Formula, Space group, Functional, Result
Ca6Mg3Al, P21/m, r2SCAN, atomic volume 31.9 A^3/atom
BeInAlS4, I-4, r2SCAN shifted to the HSE06 gap, n(0) 2.25; ε∞ 5.05; RI at 589 nm 2.34; double refraction at long wavelengths 0.000; birefringence at a wavelength of 589 nm 0.000; Abbe no. 19